Simulation summary

GaBAsSb (P3m1); DFT-LDA; unit cell volume (Z = 1): 76.20 Å³; volume per atom: 19.05 Å³
cadmium ferrite (I41/amd); PBE+U; volume of the conventional unit cell (Z = 4): 343.8 Å³
nickel diantimonide (Pnnm); r2SCAN meta-GGA; cell volume V (Z = 2): 126.8 Å³; volume per atom: 21.14 Å³
Si2TeSe3 (Cm); r²SCAN+rVV10; volume of the conventional unit cell (12 atoms): 360.4 Å³
Ba3PbMgUO9 (P4/nmm); r2SCAN meta-GGA; unit cell volume (Z = 2): 455.1 Å³; volume per atom: 15.17 Å³
Na2AuBi3ZrS8 (C2/m); r2SCAN meta-GGA; volume of the conventional unit cell (30 atoms): 734.1 Å³
LiCo6P4 (P-6m2); DFT-LDA; unit cell volume (Z = 1): 116.8 Å³
NaSb2NbO6 (P4mm); PBE+D3(BJ); volume of the unit cell: 144.2 Å³; number of atoms in the cell: 10